Simulation summary

- AlCaGa3O7 (P1, triclinic), +1% uniaxial strain parallel to [010]: CHGNet 0.3.0 (machine-learned potential) lowest ω_opt(Γ) (< 0 if imaginary) 78.68 1/cm
- CeN4Rb2U (P2/m, monoclinic): r²SCAN E above hull 0.0 meV per atom, energy of cohesion 4.89 eV per atom, density 6.80 g cm⁻³, formation energy with SOC -1.151 eV per atom